Calculated properties

## Na2In2(HPO4)4·H2O in P-1, no. 2
DFT-r2SCAN results
unit cell volume: 702.5 Å³
number of formula units Z: 2

## Fe3Co in Pmmn, no. 59
MEAM (force field) results
unit cell volume (Z = 2): 93.14 Å³

## CuPdNiIn in F-43m, no. 216
PW91 results
unit cell volume (Z = 4): 237.1 Å³

## PbNi3S2 in R-3m, no. 166
DFT-r2SCAN results
unit cell volume (hexagonal axes, 18 atoms): 338.4 Å³
volume per atom: 18.80 Å³

## LaScPd2In2 in P-3m1, no. 164
PET-OMAD-S (machine-learned potential) results
unit cell volume: 129.6 Å³
number of formula units Z: 1

## AgAl3 in P63/mmc
DFT-HSE06 results
unit cell volume (Z = 2): 146.7 Å³

## cesium magnesium chloride (CsMgCl3) in R-3m, no. 166
PBEsol+D3(BJ) results
unit cell volume (hexagonal axes, Z = 9): 1150 Å³
volume per atom: 25.56 Å³

## SrInO2(NO2) in P2_1/m, no. 11
DFT-r2SCAN results
unit cell volume: 195.9 Å³
number of formula units Z: 2
volume per atom: 13.99 Å³

## LiIn in Pm-3m, no. 221
DFT-r2SCAN results
unit cell volume (2 atoms): 38.27 Å³

## Nb6Mo5W in Imm2, no. 44
DFT-r2SCAN results
unit cell volume (Z = 2): 399.6 Å³
volume per atom: 16.65 Å³

## Zr3Zn in Pm-3m, no. 221
DFT-HSE06 results
unit cell volume: 82.45 Å³
number of formula units Z: 1

## TmCuGe in P6_3/mmc, no. 194
DFT-r2SCAN results
unit cell volume (6 atoms): 109.5 Å³
volume per atom: 18.25 Å³